Computed values

1. EuAuIn2 (#63): r2SCAN energy above hull (E_hull) 0.0 meV per atom, cohesive energy 3.25 eV per atom, DOS at E_F 0.47 per eV per atom, bare electronic specific heat coefficient γ 4.44 mJ/(mol K²), density 9.81 g cm⁻³, DFT+SOC formation energy -0.672 eV per atom
2. CrSnSe2 (#11): r2SCAN+rVV10 energy above hull (E_hull) 75 meV per atom, cohesive energy 3.72 eV per atom, DOS at E_F 0.33 per eV per atom, bare electronic specific heat coefficient γ 3.12 mJ/(mol K²), density 5.85 g cm⁻³, DFT+SOC formation energy -0.564 eV per atom
3. ScCo2Sn (#225): r2SCAN energy above hull (E_hull) 0.0 meV per atom, cohesive energy 4.55 eV per atom, DOS at E_F 0.26 per eV per atom, bare electronic specific heat coefficient γ 2.44 mJ/(mol K²), density 7.78 g cm⁻³, DFT+SOC formation energy -0.363 eV per atom
4. RbCuZrTeS2 (#63): r2SCAN+rVV10 energy above hull (E_hull) 40 meV per atom, cohesive energy 4.55 eV per atom, DOS at E_F 0.05 per eV per atom, bare electronic specific heat coefficient γ 0.72 mJ/(mol K²), density 4.55 g cm⁻³, DFT+SOC formation energy -1.278 eV per atom
5. TiCu2Ga5 (#139): PBEsol+DMFT Sommerfeld parameter γ 3.904 mJ/(mol K²)
6. Sr4Ag (#87): r2SCAN energy above hull (E_hull) 47 meV per atom, cohesive energy 2.08 eV per atom, DOS at E_F 0.93 per eV per atom, bare electronic specific heat coefficient γ 10.95 mJ/(mol K²), density 3.38 g cm⁻³
7. Cs2Pd3S4 (#69): r2SCAN+rVV10 molar heat capacity at constant volume at 50 K 79.2 J/(mol K), molar heat capacity at constant volume at 100 K 136.8 J/(mol K), molar heat capacity at constant volume at 200 K 190.8 J/(mol K), molar heat capacity at constant volume at 298 K 207.9 J/(mol K), molar heat capacity at constant volume at 600 K 219.6 J/(mol K), molar heat capacity at constant volume at 1000 K 223.2 J/(mol K)
8. L12-ordered Mn3Ir: r2SCAN molar heat capacity at constant volume at 50 K 22.0 J/(mol K), molar heat capacity at constant volume at 100 K 58.8 J/(mol K), molar heat capacity at constant volume at 200 K 86.0 J/(mol K), molar heat capacity at constant volume at 298 K 93.2 J/(mol K), molar heat capacity at constant volume at 600 K 98.0 J/(mol K), molar heat capacity at constant volume at 1000 K 99.2 J/(mol K)
9. CuAl3As2Se2 (P-4m2): r2SCAN phonon entropy S_ph(50 K) 25.6 J/(mol K), phonon entropy S_ph(100 K) 78.4 J/(mol K), phonon entropy S_ph(200 K) 172.0 J/(mol K), phonon entropy S_ph(298 K) 240.0 J/(mol K), phonon entropy S_ph(600 K) 371.2 J/(mol K), phonon entropy S_ph(1000 K) 472.0 J/(mol K)
10. HfZr3Sn2C2 (#156): r2SCAN energy above hull (E_hull) 4 meV per atom, cohesive energy 6.52 eV per atom, DOS at E_F 0.39 per eV per atom, bare electronic specific heat coefficient γ 7.28 mJ/(mol K²), density 8.28 g cm⁻³, DFT+SOC formation energy -0.869 eV per atom
11. Y2RuAg (#225): r2SCAN energy above hull (E_hull) 58 meV per atom, cohesive energy 4.69 eV per atom, DOS at E_F 0.54 per eV per atom, bare electronic specific heat coefficient γ 5.08 mJ/(mol K²), density 7.51 g cm⁻³
12. PdCoCu4 (#47): PBEsol+DMFT Sommerfeld parameter γ 66.72 mJ/(mol K²)
13. Cs2PaMo3O12 (R-3m): r2SCAN energy above hull (E_hull) 58 meV per atom, cohesive energy 5.74 eV per atom, DOS at E_F 0.33 per eV per atom, bare electronic specific heat coefficient γ 14.0 mJ/(mol K²), density 5.50 g cm⁻³, DFT+SOC formation energy -2.487 eV per atom
14. MgPbSn2Te4 (#10): PBEsol lowest ω_opt(Γ) (< 0 if imaginary) 30.65 cm^-1, mean coefficient of linear thermal expansion at T = 300 K 19.91 10⁻⁶/K, mode-averaged Grüneisen parameter at T = 300 K 2.111, C_P(T = 300 K) 203.60 J/(mol K), entropy at 298.15 K 392.80 J/(mol K)
15. ScMn6Sn2Ge4 (P6/mmm): r2SCAN energy above hull (E_hull) 63 meV per atom, cohesive energy 3.71 eV per atom, DOS at E_F 0.33 per eV per atom, bare electronic specific heat coefficient γ 10.0 mJ/(mol K²), density 7.58 g cm⁻³, DFT+SOC formation energy -0.215 eV per atom
16. MnPd2 (#62): r2SCAN, harmonic edge wavenumber ratio ν_high/ν_low for the first gap in the r2SCAN lattice vibration spectrum (1 in the absence of a gap) 1, phonon zero-point energy computed with the r2SCAN functional 27.9 meV per atom, r2SCAN vibrational entropy at 298 K 105.0 J/(mol K)
17. Pt2Bi3 (#167): r2SCAN+rVV10 energy above hull (E_hull) 78 meV per atom, cohesive energy 4.17 eV per atom, DOS at E_F 0.42 per eV per atom, bare electronic specific heat coefficient γ 4.95 mJ/(mol K²), density 13.21 g cm⁻³, DFT+SOC formation energy -0.101 eV per atom
18. Sr2WTiO6 (C2/m): PBEsol+DMFT Sommerfeld parameter γ 8.68 mJ/(mol K²)
19. VO (P4/nmm), (100) surface, 4.2 Å film: PBEsol+DMFT Sommerfeld parameter γ 10.142 mJ/(mol K²)
20. Re3Co (#194): PBEsol+DMFT Sommerfeld parameter γ 12.552 mJ/(mol K²)
21. Ca2YIn2 (#127): r2SCAN energy above hull (E_hull) 99 meV per atom, cohesive energy 3.06 eV per atom, DOS at E_F 0.49 per eV per atom, bare electronic specific heat coefficient γ 5.70 mJ/(mol K²), density 4.33 g cm⁻³
22. amorphous Al0.66Si0.34O1.67: r2SCAN+rVV10 (remark: a learned potential made the glass) phonon entropy at 300 K 1.60 k_B per atom, zero-point energy per atom 96.2 meV per atom
23. La4SiTe3 (#13): r2SCAN+rVV10 energy above hull (E_hull) 1 meV per atom, cohesive energy 5.31 eV per atom, DOS at E_F 0.43 per eV per atom, bare electronic specific heat coefficient γ 8.16 mJ/(mol K²), density 6.06 g cm⁻³, DFT+SOC formation energy -1.647 eV per atom
24. CoPt2Ni8 (#12), -0.5% biaxial strain in the (010) plane: PBEsol+DMFT Sommerfeld parameter γ 208.1 mJ/(mol K²)